{"compound": "NaCo2Al3O9", "space_group": "P-3", "method": "DFT (r2SCAN)", "remark": "the magnetic order is undecided", "total spin moment per formula unit [μB]": 2.00}
{"compound": "ZnMnSe2", "space_group": "R3m", "method": "DFT (r2SCAN)", "total spin moment per formula unit [μB]": 0.00}